| Formula | Space group | System | Theory | Remark | Result |
|---|---|---|---|---|---|
| YCd$_{4}$O(BO$_{3}$)$_{3}$ | Cm | holes | HSE06 + SOC | - | thermoelectric power at 900 K and a carrier density of 1e+18 cm⁻³ 785 uV/K; thermoelectric power at 900 K and a carrier density of 1e+19 cm⁻³ 586 uV/K; thermoelectric power at 900 K and a carrier density of 1e+20 cm⁻³ 388 uV/K; thermoelectric power at 900 K and a carrier density of 1e+21 cm⁻³ 194 uV/K |
| Ti$_{0.56}$Ta$_{0.37}$Lu$_{0.07}$O$_{2.15}$ glass | - | - | r2SCAN+rVV10 | a learned potential made the glass; this method failed its lab check; its conductivities tend to be low | AF thermal conductivity at 600 K 0.999 W/(m·K) |
| Cs$_{3}$GaGe$_{2}$O$_{7}$ | C2/c | - | r2SCAN | - | E$_{hull}$ 0.0 meV per atom; cohesive energy 4.50 eV atom⁻¹; mass per unit volume 4.65 g/cm^3 |
| FeCoGa | P-3m1 | - | the RPA on formation and cohesion (on r2SCAN's orbitals) | from ferromagnetic hcp Co | RPA-calculated E$_{form}$ -0.159 eV atom⁻¹ |
| K$_{2}$CrCl$_{5}$·H$_{2}$O | Pnma | - | r2SCAN+U | - | 44 component of the elastic stiffness tensor in Voigt notation 12.7 GPa; 55 component of the elastic stiffness tensor in Voigt notation 10.5 GPa; 66 component of the elastic stiffness tensor in Voigt notation 11.6 GPa |
| FePd$_{4}$Ni$_{4}$ | I4/mmm | under biaxial strain of +1.5% in the (110) plane | PBEsol+DMFT | - | largest persistent d-electron local moment in the paramagnet 2.931 μB; instantaneous d-shell moment (maximum over sites) 3.046 μB |
| Sc$_{4}$Cu$_{2}$O | I4/mmm | - | r2SCAN | - | relative mass increase Δm/m$_{0}$ for the first Mg uptake step 3.8 % |
| B2 YCd | - | - | r2SCAN | - | Y–Cd nearest-neighbor distance 3.24 angstrom |